Calculated properties

* triclinic Gd3CuO6 (P-1): r2SCAN+U, with HSE06's ε∞ static dielectric constant 18